Simulation summary

Pt2RhSi (space group Cmcm, no. 63) by r²SCAN (remark: with spin-orbit coupling) → ΔE vs. competing phases 53 meV per atom